At the r2SCAN level, MoPt6V [C2/m, No. 12] shows a net spin moment of 0.0 μB per atom. According to LDA, S2Te4V3 [P3m1, No. 156] (AFM, alternating (11-20) planes) has a net spin moment of 0.0 μB per atom. According to r2SCAN+rVV10, INbS [F-43m, No. 216] has a net spin moment of 0.2 μB per atom. At the r2SCAN level, IO7ScSe [P1, No. 1] shows a net spin moment of 0.0 μB per atom. According to r2SCAN, Al2NiSc6 [P-62m, No. 189] has a net spin moment of 0.3 μB per atom. At the r2SCAN+rVV10 level, As4Hg9O16 [R3c, No. 161] shows a net spin moment of 0.0 μB per atom. At the PBEsol level, Co4Fe3Ge2 [P-3m1, No. 164] shows a net spin moment of 1.4 μB per atom. According to r2SCAN+U, Ba3Fe2NbO9 [P-3m1, No. 164] has a net spin moment of 0.6 μB per atom. At the r2SCAN+rVV10 level, BaF2O5TeW [P2_1/c, No. 14] shows a net spin moment of 0.0 μB per atom. At the r2SCAN+D4 level, rutile CrO2 [P4_2/mnm, No. 136] shows a net spin moment of 0.7 μB per atom. In experiments on it, the saturation moment per atom is 0.677 μB. At the r2SCAN+rVV10 level, ZnAl2GeSe6 [Cc] shows a net spin moment of 0.0 μB per atom. At the HSE06 level, ErPdSb [F-43m] shows a net spin moment of 1.0 μB per atom. According to r2SCAN, CoPdSe3 [P-1, No. 2] has a net spin moment of 0.2 μB per atom. At the PBEsol level, AgO7PbRu2 [Imma, No. 74] shows a net spin moment of 0.0 μB per atom. According to r2SCAN, CdCePd [P-62m, No. 189] has a net spin moment of 0.4 μB per atom. At the r2SCAN level, V5Fe [P4/mmm] (on the lattice of Ta5Fe) (remark: doubtful) shows a net spin moment of 0.4 μB per atom.